DFT results

| Crystal | Symmetry | Case | expt. | Theory | Remark | Result |
|---|---|---|---|---|---|---|
| MgAl2TiO6 | R3 | Si on Al's site, site 3a at 0 0 0.21 | - | DD-RSH-CAM | further charges may be stable | (+/0) donor level above the valence band 5.07 eV |
| C10H6Br2O2 | P21/c | - | - | r2SCAN+rVV10 | - | enthalpy of formation -0.13 eV/atom |
| NbTiRbO5 | Pnma | - | - | DFT-HSE06 | - | computed band gap 4.42 eV |
| Sn2Mg5 | C2/c | neutral Mg monovacancy (11-fold site), 28-atom cell, Mg-rich | - | DFT-PBEsol | - | formation enthalpy 0.40 eV |
| La2Pd4InGa3 | P-4m2 | (112) surface, ending in Ga over Pd | - | DFT-r2SCAN | - | work function φ 3.75 eV |
| Re2V | I4/mmm | - | - | HISS | - | average DOS within approximately ±0.2 eV of the Fermi level 0.453 states/eV per atom; mean magnitude of the group velocity on the Fermi surface 8.029 10⁵ m/s |
| AlZn3Nb12 | Pmmm | - | - | DFT-r2SCAN | - | unscreened Drude ħω_p 3.75 eV; minimum unscreened plasma energy over polarizations 3.60 eV; lowest plasmon frequency 18.96 eV; plasmonic figure of merit −ε′/ε″ at 633 nm 0.25; absorptance averaged over the solar spectrum in the opaque limit 34 %; T_vis of a 10 nm film 19 % |
| AuMg2Ge | P4/mmm | - | - | DFT-r2SCAN | - | mean net atomic charge of Mg from Bader analysis 1.60 e; mean net atomic charge of Au from Bader analysis -1.85 e; mean net atomic charge of Ge from Bader analysis -1.34 e |
| Mohr's salt ((NH4)2Fe(SO4)2·6H2O) | - | - | density 1.86 g/cm³ (monoclinic) | r2SCAN+U+rVV10 | - | energy above the convex hull 0.0 meV atom⁻¹; crystal density 1.96 g/cm³ |
| In2Ge2ScGaS6 | C2 | - | - | PET-MAD-S 1.6 (machine-learned potential) | without LO-TO splitting | ω_max(Γ) 287 cm-1 |
| NbK3SeTe3 | R3m | - | - | DD-r2SCANH | - | computed largest energy gap near the Fermi level 2.220 eV; computed HOMO-LUMO gap 2.220 eV |
| Nb2S | P4/nmm | +3% uniaxial strain along [110] | - | HSE06+D3(BJ) | without LO-TO splitting | ω_max(Γ) 344 cm-1 |
| scheelite-type SrMoO4 | I41/a | - | - | r2SCAN with HSE06 band edges | only lower bounds | Fermi-level limit for hole doping measured upward from the top of the valence band 1.09 eV; depth of the n-type pinning level below EC -0.36 eV |
| AgIr4La2Ge3 | P-4m2 | - | - | DFT-r2SCAN | - | mean net atomic charge of La from Bader analysis 1.66 e; mean net atomic charge of Ir from Bader analysis -1.00 e; mean net atomic charge of Ag from Bader analysis -0.08 e; mean net atomic charge of Ge from Bader analysis 0.26 e |
| Na4AgPd3O8 | C2/m | - | - | DFT-r2SCAN | - | mean net atomic charge of Na from Bader analysis 0.87 e; mean net atomic charge of Ag from Bader analysis 0.89 e; mean net atomic charge of Pd from Bader analysis 1.25 e; mean net atomic charge of O from Bader analysis -1.01 e |
| InAl4Sb5 | Imm2 | holes | - | r2SCAN with spin–orbit coupling | - | Seebeck coefficient at 900 K and a carrier concentration of 1e+18 cm⁻³ 578 μV K⁻¹; Seebeck coefficient at 900 K and a carrier concentration of 1e+19 cm⁻³ 389 μV K⁻¹; Seebeck coefficient at 900 K and a carrier concentration of 1e+20 cm⁻³ 204 μV K⁻¹; Seebeck coefficient at 900 K and a carrier concentration of 1e+21 cm⁻³ 75 μV K⁻¹ |